Calculated properties

formula; space group; method; result
Bi₃Y₄Te; I4/mmm, No. 139; r2SCAN+rVV10; D(E_F) with spin-orbit interaction 0.27 per eV per atom
TaNiAu2; P4mm; r2SCAN; D(E_F) with spin-orbit interaction 0.63 per eV per atom
Pt₄Fe₃V₂; C2/m, No. 12; r2SCAN; "D(E_F) with spin-orbit interaction 0.53 per eV per atom; binding energy per atom relative to free atoms (SOC included) 5.29 eV atom⁻¹"
ZrIrSn; F-43m; r2SCAN; D(E_F) with spin-orbit interaction 1.49 per eV per atom
BiPt₂Zr₂; P4/mbm, No. 127; r2SCAN; D(E_F) with spin-orbit interaction 0.50 per eV per atom
NiGeTe₄; P2/m, No. 10; r2SCAN+rVV10; D(E_F) with spin-orbit interaction 0.50 per eV per atom
Ir₅Rh₂Cr; I4/mmm, No. 139; r2SCAN; "D(E_F) with spin-orbit interaction 0.90 per eV per atom; binding energy per atom relative to free atoms (SOC included) 5.88 eV atom⁻¹"
Zr₄CTe₅; C2/m, No. 12; r2SCAN+rVV10; D(E_F) with spin-orbit interaction 0.54 per eV per atom
Ag₂SbTe; Amm2, No. 38; r2SCAN; D(E_F) with spin-orbit interaction 0.34 per eV per atom
La2SI2; R-3m; r2SCAN+rVV10; D(E_F) with spin-orbit interaction 0.28 per eV per atom
Ir₂RhScB; P4/mmm, No. 123; r2SCAN; "D(E_F) with spin-orbit interaction 0.52 per eV per atom; binding energy per atom relative to free atoms (SOC included) 6.38 eV atom⁻¹"
ZnAuZr; P6₃/mmc, No. 194; r2SCAN; D(E_F) with spin-orbit interaction 0.44 per eV per atom
NiWHf₂; P4/mmm, No. 123; r2SCAN; "D(E_F) with spin-orbit interaction 0.81 per eV per atom; binding energy per atom relative to free atoms (SOC included) 6.19 eV atom⁻¹"
IrNbCa; P4/nmm, No. 129; r2SCAN; "D(E_F) with spin-orbit interaction 0.76 per eV per atom; binding energy per atom relative to free atoms (SOC included) 5.40 eV atom⁻¹"
Bi₂FeZr₃Sc₃; P-62m, No. 189; r2SCAN; D(E_F) with spin-orbit interaction 0.55 per eV per atom
SnTiZr₃; P2₁/c, No. 14; r2SCAN; D(E_F) with spin-orbit interaction 0.83 per eV per atom